DFT results

Task: estimate the rev-vdW-DF2 result for orthorhombic GeS [Pnma].
Answer: unit cell volume 167.4 Å³, number of formula units Z 4 and volume per atom 20.92 Å³

Q: What does r2SCAN meta-GGA give for Ga5Al3GeO14 [Cm]?
A: The volume of the unit cell is 471.0 Å³ and the number of formula units Z is 2.

Task: estimate the r2SCAN meta-GGA result for Au6In [R-3].
Answer: unit cell volume (hexagonal axes, Z = 3) 383.2 Å³

Task: estimate the DFT (PBEsol) result for monoclinic CuAlW₂O₈ [C2/c, monoclinic].
Answer: cell volume 498.1 Å³ and number of atoms in the cell 48

Task: estimate the r2SCAN meta-GGA result for rhombohedral YPd₂Al [R3̄m, rhombohedral].
Answer: volume of the unit cell (hexagonal axes, 12 atoms) 226.0 Å³

Task: estimate the r²SCAN+rVV10 result for hexagonal InNbS₂ [P6̄m2, hexagonal].
Answer: unit cell volume (4 atoms) 81.68 Å³ and volume per atom 20.42 Å³

Task: estimate the RPBE result for monoclinic PtPdNi₂Si₄ [Pm, monoclinic].
Answer: conventional cell volume 112.3 Å³ and number of atoms in the cell 8

Task: estimate the B3LYP result for monoclinic PrCu₁₆Zn₇AlGe₇S₃₂ [Cm, monoclinic].
Answer: conventional cell volume 2589 Å³ and number of atoms in the cell 128

Task: estimate the r2SCAN meta-GGA result for trigonal Ti₈TaTlSi₂C₆ [P3̄m1, trigonal].
Answer: cell volume (18 atoms) 227.0 Å³

Q: What does DFT (PBEsol) give for monoclinic MnFe₂PtCo₂ [P2/m, monoclinic]?
A: The unit cell volume is 72.83 Å³ and the number of atoms in the cell is 6.

Q: What does B3LYP give for cubic Mg₃₁TlGe₁₆ [I4̄3m, cubic]?
A: The unit cell volume (Z = 2) is 2139 Å³.

Q: What does DFT (PBEsol) give for trigonal Ca₂SnTe₃ [P3̄m1, trigonal]?
A: The conventional cell volume is 188.7 Å³ and the number of formula units Z is 1.